compound	space group	system	method	result
PbP2O6	C2/m	-	HSE06	calculated direct band gap 6.044 eV; harmonic mean of the directional hole effective masses 1.902 m_e
2H-MoS₂	-	complex of substitutional N on the S site and substitutional Nb on the Mo site	r²SCAN	lowest total energy found for defects 3.98 Å apart minus that of the nearest pair in the -2 charge state -0.11 eV; lowest total energy found for defects 4.61 Å apart minus that of the nearest pair in the -2 charge state -0.40 eV; lowest total energy found for defects 5.08 Å apart minus that of the nearest pair in the -2 charge state -0.11 eV